When 3R-TaSe2 [R3m] is calculated with HSE, the smallest principal electron effective mass is 1.4 mₑ, the largest eigenvalue of the electron effective-mass tensor is 8.3 mₑ, the me* (DOS) is 3.6 mₑ, the Nc at 300 K is 1.7e+20 cm⁻³, the hole mass is 1.2 mₑ and the effective mass of holes mh along the lowest-mass direction is 0.90 mₑ.